Calculations on CoDyIn5 (P4/mmm) with PBEsol, quasi-harmonic to first order yield a DFT-PBEsol average linear TEC in the range 300–1000 K of 15.2 ppm/K, an orientationally averaged linear TEC α at T = 300 K (GGA-PBEsol) of 14.8 ppm/K, a Grüneisen γ (PBEsol, 300 K) of 1.81 and a (∂P/∂T)_V at 300 K from PBEsol of 3.43 MPa/K.
With PBEsol, quasi-harmonic to first order, we obtain for Ge2HoIr (Immm) a DFT-PBEsol average linear TEC in the range 300–1000 K of 8.9 ppm/K, an orientationally averaged linear TEC α at T = 300 K (GGA-PBEsol) of 8.5 ppm/K, a Grüneisen γ (PBEsol, 300 K) of 1.61 and a (∂P/∂T)_V at 300 K from PBEsol of 3.46 MPa/K.
Calculations on thiospinel CuS4Zr2 with PBEsol, quasi-harmonic to first order yield a DFT-PBEsol average linear TEC in the range 300–1000 K of 8.8 ppm/K, an orientationally averaged linear TEC α at T = 300 K (GGA-PBEsol) of 7.9 ppm/K, a Grüneisen γ (PBEsol, 300 K) of 1.22 and a (∂P/∂T)_V at 300 K from PBEsol of 2.36 MPa/K.
Calculations on CTi2 (Fd-3m) with PBEsol, quasi-harmonic to first order yield a DFT-PBEsol average linear TEC in the range 300–1000 K of 5.3 ppm/K, an orientationally averaged linear TEC α at T = 300 K (GGA-PBEsol) of 4.4 ppm/K, a Grüneisen γ (PBEsol, 300 K) of 0.80 and a (∂P/∂T)_V at 300 K from PBEsol of 1.94 MPa/K.
Calculations on OZr3 (P6_322) with PBEsol, quasi-harmonic to first order yield a DFT-PBEsol average linear TEC in the range 300–1000 K of 8.1 ppm/K, an orientationally averaged linear TEC α at T = 300 K (GGA-PBEsol) of 7.2 ppm/K and a Grüneisen γ (PBEsol, 300 K) of 1.41.
Calculations on NPbPr2 (P6_3/mmc) with PBEsol, quasi-harmonic to first order yield a DFT-PBEsol average linear TEC in the range 300–1000 K of 10.5 ppm/K, an orientationally averaged linear TEC α at T = 300 K (GGA-PBEsol) of 10.0 ppm/K and a Grüneisen γ (PBEsol, 300 K) of 1.47.